DFT results

At the rMS-RPBEl level, β-AgMgSb shows a cell volume (Z = 2) of 134.4 Å³. At the vdW-DF3-opt2 level, Ta2Tl4S11 (P-1) shows a cell volume (34 atoms) of 863.6 Å³. At the r²SCAN+rVV10 level, SrAcNI2 (C2/m) shows a cell volume of 672.8 Å³ and a number of atoms in the cell of 20. At the r²SCANh level, CaSnO3 (Pnma) shows a cell volume of 245.2 Å³ and a number of atoms in the cell of 20. At the PET-MAD-S 1.6 (machine-learned potential) level, Ba2Te2Se3S (Amm2) shows a cell volume (16 atoms) of 495.6 Å³. At the DFT (LDA) level, Ga2Fe2YC (P4/mmm) shows a cell volume of 77.25 Å³ and a number of atoms in the cell of 6. At the DFT-r2SCAN level, KC (P-62m) shows a cell volume (Z = 6) of 285.0 Å³. At the DFT-PBEsol level, NiPtSi (F-43m) shows a cell volume (Z = 4) of 165.6 Å³. According to DFT-r2SCAN, B2 ZnY (Pm-3m) has a cell volume (2 atoms) of 45.36 Å³. At the DFT-PBEsol level, AuZr2 (I4/mmm) shows a cell volume (6 atoms) of 123.0 Å³. At the DFT-r2SCAN level, Yb2OF2 (P-3m1) shows a cell volume of 69.90 Å³ and a number of atoms in the cell of 5. According to MS2, Ta2ZnO6 (C2/m) has a cell volume (Z = 2) of 220.3 Å³ and a volume per atom of 12.24 Å³. At the vdW-DF2 level, MgK2GeSe2S2 (C2) shows a cell volume of 443.2 Å³, a number of formula units Z of 2 and a volume per atom of 27.70 Å³. According to r²SCAN+rVV10, SrAs2O6 (P-31m) has a cell volume (Z = 1) of 111.1 Å³ and a volume per atom of 12.34 Å³. According to DFT (LDA), HfGeSi4N8 (Pm) has a cell volume (14 atoms) of 161.6 Å³ and a volume per atom of 11.54 Å³. According to SCAN, Ta3RuO8 (Cmmm) has a cell volume (24 atoms) of 275.5 Å³. At the DFT-r2SCAN level, InGa3P2Sb2 (R3m) shows a cell volume (hexagonal axes) of 620.1 Å³, a number of atoms in the cell of 24 and a volume per atom of 25.84 Å³. At the DFT (LDA) level, chalcopyrite CdGeP2 (I-42d) shows a cell volume of 349.0 Å³, a number of formula units Z of 4 and a volume per atom of 21.81 Å³. At the DFT-PBEsol level, UPt3 (P63/mmc) shows a cell volume of 138.2 Å³, a number of atoms in the cell of 8 and a volume per atom of 17.27 Å³. At the DFT-PBEsol level, Al3Ga5Sb6As2 (Cm) shows a cell volume of 867.0 Å³, a number of formula units Z of 2 and a volume per atom of 27.09 Å³. At the DFT-PBEsol level, Zn4CdO5 (I-4m2) shows a cell volume of 252.6 Å³, a number of formula units Z of 2 and a volume per atom of 12.63 Å³. At the PET-OMAD-S+D3(BJ) (machine-learned potential) level, Mg4Hg2Te3S3 (P1) shows a cell volume of 326.0 Å³ and a number of formula units Z of 1. According to r²SCAN+rVV10, AuWSe3 (P2) has a cell volume (60 atoms) of 1488 Å³ and a volume per atom of 24.80 Å³. At the DFT-PBEsol level, InBSb2 (P3m1) shows a cell volume (Z = 1) of 101.0 Å³.